First-principles data

* Ag2Zr(BO3)2 (C2/m, No. 12): r²SCAN 4d-projected electron count per Ag site in the occupied bands 9.9, band center ε_4d − E_VBM of occupied Ag states -1.60 eV, 4d-projected electron count per Zr site in the occupied bands 1.8, band center ε_4d − E_VBM of occupied Zr states -4.55 eV, 2p-projected electron count per B site in the occupied bands 1.0, band center ε_2p − E_VBM of occupied B states -5.14 eV
* FeRhPd6 (P4/mmm, No. 123): r²SCAN 3d-projected electron count per Fe site in the occupied bands 6.3, Fe 3d-band center vs. EF (occupied states) -4.01 eV, 4d-projected electron count per Rh site in the occupied bands 8.2, Rh 4d-band center vs. EF (occupied states) -2.29 eV, 4d-projected electron count per Pd site in the occupied bands 9.3, Pd 4d-band center vs. EF (occupied states) -2.93 eV
* ThGa (Pnma, No. 62): r²SCAN 6d-projected electron count per Th site in the occupied bands 2.8, Th 6d-band center vs. EF (occupied states) -1.66 eV, 5f-projected electron count per Th site in the occupied bands 0.4, Th 5f-band center vs. EF (occupied states) -1.18 eV, 4s-projected electron count per Ga site in the occupied bands 1.0, Ga 4s-band center vs. EF (occupied states) -6.23 eV
* Nb8Ir (I4/mmm, No. 139): r²SCAN 4d-projected electron count per Nb site in the occupied bands 4.2, Nb 4d-band center vs. EF (occupied states) -1.84 eV, 5d-projected electron count per Ir site in the occupied bands 7.8, Ir 5d-band center vs. EF (occupied states) -3.51 eV
* Ca8CuAg2 (Cm, No. 8): r²SCAN 3d-projected electron count per Cu site in the occupied bands 9.9, Cu 3d-band center vs. EF (occupied states) -2.90 eV, 4d-projected electron count per Ag site in the occupied bands 9.9, Ag 4d-band center vs. EF (occupied states) -5.11 eV
* PtH2Cl6 (C2/c, No. 15): r²SCAN+rVV10 5d-projected electron count per Pt site in the occupied bands 8.0, band center ε_5d − E_VBM of occupied Pt states -3.78 eV, 1s-projected electron count per H site in the occupied bands 0.4, band center ε_1s − E_VBM of occupied H states -4.98 eV, 3p-projected electron count per Cl site in the occupied bands 5.3, band center ε_3p − E_VBM of occupied Cl states -2.14 eV
* Rb6SnF12 (R-3, No. 148): r²SCAN 4p-projected electron count per Rb site in the occupied bands 6.0, Rb 4p-band center vs. EF (occupied states) -8.01 eV, 5s-projected electron count per Sn site in the occupied bands 0.5, Sn 5s-band center vs. EF (occupied states) -6.82 eV, 5p-projected electron count per Sn site in the occupied bands 0.7, Sn 5p-band center vs. EF (occupied states) -4.63 eV
* LiTaO2 (P63/mmc, No. 194): r²SCAN 5d-projected electron count per Ta site in the occupied bands 3.2, band center ε_5d − E_VBM of occupied Ta states -4.04 eV, 2p-projected electron count per O site in the occupied bands 5.0, band center ε_2p − E_VBM of occupied O states -6.05 eV
* ErPdGe (Imm2, No. 44): r²SCAN 4p-projected electron count per Ge site in the occupied bands 3.1, Ge 4p-band center vs. EF (occupied states) -2.99 eV
* C13H10BrNO2 (P-1, No. 2): r²SCAN+rVV10 2p-projected electron count per N site in the occupied bands 3.5, band center ε_2p − E_VBM of occupied N states -3.63 eV, 4p-projected electron count per Br site in the occupied bands 5.0, band center ε_4p − E_VBM of occupied Br states -2.44 eV
* La2MgGe3 (Pnma): r²SCAN 5d-projected electron count per La site in the occupied bands 2.1, La 5d-band center vs. EF (occupied states) -2.27 eV, 4f-projected electron count per La site in the occupied bands 0.2, La 4f-band center vs. EF (occupied states) -1.46 eV, 4s-projected electron count per Ge site in the occupied bands 1.4, Ge 4s-band center vs. EF (occupied states) -8.30 eV
* Mg2InNbO6 (R3, No. 146): r²SCAN 2p-projected electron count per O site in the occupied bands 5.1, band center ε_2p − E_VBM of occupied O states -1.95 eV